NaAg4Sn2 in R-3m by DFT (PBEsol) → unit-cell volume (hexagonal axes, 21 atoms) 450.0 Å³, volume per atom 21.43 Å³
Sc2In2AlN5 in I4mm by PET-OMat-S (machine-learned potential) → unit-cell volume (20 atoms) 233.6 Å³
TiMn2 in I4/mmm by DFT (r2SCAN) → unit-cell volume (6 atoms) 72.84 Å³
La4Bi2O9 in P1 by DFT (r2SCAN) → unit-cell volume (15 atoms) 298.5 Å³, volume per atom 19.90 Å³
TiW3N4 in Pm-3m by DFT (r2SCAN) → unit-cell volume (Z = 1) 79.76 Å³
La2ZnSi3 in P6/mmm by DFT (PBE) → unit-cell volume (12 atoms) 262.6 Å³, volume per atom 21.88 Å³
chalcopyrite LiGaSe2 by hybrid DFT (HSE06) → unit-cell volume 373.4 Å³, number of atoms in the cell 16
α-quartz SiO2 by DFT (PBEsol) → unit-cell volume (Z = 3) 116.1 Å³
PdS2 in P-3m1 by PBE+D3(BJ) → unit-cell volume (3 atoms) 49.65 Å³
Ba4PtO6 in R-3c by DFT (r2SCAN) → unit-cell volume (hexagonal axes, Z = 6) 1155 Å³, volume per atom 17.50 Å³
Sr2NiAgP2 in P-6m2 by DFT (r2SCAN) → unit-cell volume (Z = 1) 130.4 Å³
Ge5SnS5Te in P3m1 by DFT (LDA) → unit-cell volume (12 atoms) 258.4 Å³
LiMnPdAs in Cmme by DFT (r2SCAN) → unit-cell volume 230.2 Å³, number of atoms in the cell 16
UTaB4 in Cmmm by DFT (PBE) → unit-cell volume 260.9 Å³, number of atoms in the cell 24, volume per atom 10.87 Å³
K4Ge2O[B4O8(OH)]2 in C2/c by DFT (r2SCAN) → unit-cell volume 1639 Å³, number of atoms in the cell 140
NbVO5 in Cm by DFT (PBEsol) → unit-cell volume (Z = 2) 181.7 Å³